Within r²SCAN with HSE06 band edges, Y5Ge3 in contact with InAs(110) (remark: this method failed its lab check) is found to have a Schottky barrier height for electrons of -0.34 eV and a Schottky barrier height for holes of 0.58 eV.
Sn on GaN(10-10) was studied in r²SCAN with HSE06 band edges (remark: this method failed its lab check), where its Schottky barrier height for electrons equals 1.06 eV and its Schottky barrier height for holes equals 2.09 eV.
Within r²SCAN with HSE06 band edges, Pt2Ga3 in contact with ZnS(110) (remark: this method failed its lab check) is found to have a Schottky barrier height for electrons of 1.68 eV and a Schottky barrier height for holes of 1.68 eV.
the hexagonal PtSb(10-10)/rhombohedral AlF3(11-20) contact was studied in r²SCAN+rVV10 with HSE06 band edges (remark: this method failed a lab check: a barrier's change between two metals on one substrate), where its Schottky barrier height for electrons equals 2.90 eV and its Schottky barrier height for holes equals 7.84 eV.
Within r²SCAN+rVV10 with HSE06 band edges, the cubic Ag(110)/orthorhombic MoO3(100) contact (remark: this method failed a lab check: a barrier's change between two metals on one substrate) is found to have a Schottky barrier height for electrons of 0.27 eV and a Schottky barrier height for holes of 2.93 eV.
the orthorhombic perovskite-structured LaScO3(001)–Cr(110) interface was studied in r²SCAN+rVV10 with HSE06 band edges, where its Schottky barrier height for electrons equals 1.24 eV.
the cubic ThRh3(110)/orthorhombic PdS2(001) contact was studied in r²SCAN+rVV10 with HSE06 band edges (remark: this method failed a lab check: a barrier's change between two metals on one substrate), where its Schottky barrier height for electrons equals 0.364 eV and its Schottky barrier height for holes equals 0.541 eV.
the hexagonal Ti3SiC2(0001)/cubic GeTe(111) contact was studied in r²SCAN+rVV10 with HSE06 band edges (remark: this method failed a lab check: a barrier's change between two metals on one substrate), where its Schottky barrier height for electrons equals -0.02 eV and its Schottky barrier height for holes equals 0.30 eV.
Within r²SCAN+rVV10 with HSE06 band edges, the hexagonal Ti(10-10)/rhombohedral CuAlO2(01-12) contact (remark: this method failed a lab check: a barrier's change between two metals on one substrate) is found to have a Schottky barrier height for electrons of 1.21 eV and a Schottky barrier height for holes of 2.28 eV.
Within r²SCAN+rVV10 with HSE06 band edges, P63/mmc VP(10-10) on C2/m Y2Si2O7(110) (remark: this method failed a lab check: a barrier's change between two metals on one substrate) is found to have a Schottky barrier height for electrons of 2.34 eV and a Schottky barrier height for holes of 4.28 eV.
the tetragonal MnPt(110)/trigonal Se(10-10) contact was studied in r²SCAN+rVV10 with HSE06 band edges (remark: this method failed a lab check: a barrier's change between two metals on one substrate), where its Schottky barrier height for electrons equals 1.01 eV and its Schottky barrier height for holes equals 0.57 eV.
IrSn2 on c-BN(110) was studied in r²SCAN with HSE06 band edges (remark: this method failed its lab check), where its Schottky barrier height for electrons equals 2.44 eV and its Schottky barrier height for holes equals 3.34 eV.
the 1T-TaSe2–1L WSe2 interface was studied in r²SCAN+rVV10 with HSE06 band edges (remark: this method failed a lab check: a barrier's change between two contacts, against spectra), where its Schottky barrier height for electrons equals 1.47 eV and its Schottky barrier height for holes equals 0.281 eV.
Within r²SCAN+rVV10 with HSE06 band edges, the tetragonal Y2BiO2(001)/cubic ZnS(100) contact (remark: this method failed a lab check: a barrier's change between two metals on one substrate) is found to have a Schottky barrier height for electrons of 1.22 eV and a Schottky barrier height for holes of 2.19 eV.
As measured, Pd on ZnS has a Schottky barrier for electrons of 1.87 eV (300 K, n-type; average where reported values spread). Pd in contact with ZnS(110) was studied in r²SCAN with HSE06 band edges (remark: this method failed a lab check: a barrier's change between two contacts on one III–V crystal; this method failed a lab check: a barrier's change between two nitrides or other such compounds on Si or Ge), where its Schottky barrier height for electrons equals 1.62 eV and its Schottky barrier height for holes equals 1.74 eV.
NiGa on AlN(10-10) was studied in r²SCAN with HSE06 band edges (remark: this method failed its lab check), where its Schottky barrier height for electrons equals 2.96 eV and its Schottky barrier height for holes equals 2.65 eV.